## BaNb4O6 [P4/mmm]
r2SCAN with the coupling to phonons results
γ (r2SCAN, with SOC correction if any): 6.65 mJ/(mol K²)

## CaAg2Si2 [I4/mmm]
r2SCAN with the coupling to phonons results
γ (r2SCAN, with SOC correction if any): 3.85 mJ/(mol K²)

## Ti3Al [P63/mmc]
r2SCAN with the coupling to phonons results
γ (r2SCAN, with SOC correction if any): 5.58 mJ/(mol K²)

## Na3BaGe3 [P63/m]
r2SCAN with the coupling to phonons results
γ (r2SCAN, with SOC correction if any): 11.51 mJ/(mol K²)

## TiNb2C3 [C2/m], spin-orbit: if heavy
r2SCAN with the coupling to phonons results
γ (r2SCAN, with SOC correction if any): 7.55 mJ/(mol K²)